Simulation summary

When K2Hg3Sn2S8 (C2) is calculated with PBEsol, the mean distance from the Sn site to its 4 nearest neighbours is 2.409 Å.